DFT (r2SCAN) run on Sc2MgCu2 (P4/mbm) finished: unit-cell volume = 182.1 Å³, number of formula units Z = 2
DFT (r2SCAN) run on Ag₂CdGeSe₃Te (Cm) finished: unit-cell volume (16 atoms) = 444.3 Å³
DFT (r2SCAN) run on Sc6SbSe2S3 (C2/m) finished: unit-cell volume (Z = 2) = 474.7 Å³
HISS run on galena (PbS) (Fm-3m) finished: unit-cell volume = 210.6 Å³, number of formula units Z = 4
DFT (r2SCAN) run on MgTaIrZn (F-43m) finished: unit-cell volume = 248.3 Å³, number of formula units Z = 4
r2SCAN+rVV10 run on LaMg2Bi2 (P-3m1) finished: unit-cell volume (5 atoms) = 152.4 Å³, volume per atom = 30.48 Å³
hybrid DFT (HSE06) run on Ba₃FeO₄ (P6₃/m) finished: unit-cell volume = 315.0 Å³, number of formula units Z = 2
PET-MAD-S 1.6 (machine-learned potential) run on HfTiNbN3 (P3m1) finished: unit-cell volume = 64.19 Å³, number of formula units Z = 1, volume per atom = 10.70 Å³
DFT (r2SCAN) run on Ge₄Mo₃N₉ (P6₃/mmc) finished: unit-cell volume (Z = 2) = 361.0 Å³
MACE-MPA-0 (machine-learned potential) run on Li4In2GaBi (R-3m) finished: unit-cell volume (hexagonal axes, 24 atoms) = 482.1 Å³
revTPSS run on W2IrRu (P4/mmm) finished: unit-cell volume = 58.18 Å³, number of formula units Z = 1
rev-vdW-DF2 run on CaZr₂Ni₂ (I4/mmm) finished: unit-cell volume = 201.2 Å³, number of atoms in the cell = 10